First-principles data

compound & symmetry & method & resistivity at 300 K of a square wire 8 nm wide [μΩ cm] \\
\hline
LaRhH$_{3}$ & Pm$\bar{3}$m & GGA-PBEsol & 20.6 \\